DFT results

crystal & space group & functional & unit cell volume [Å³] & number of atoms in the cell & volume per atom [Å³] \\
\hline
B2HfTi & Amm2 & PBEsol & 92.55 & 8 & 11.57 \\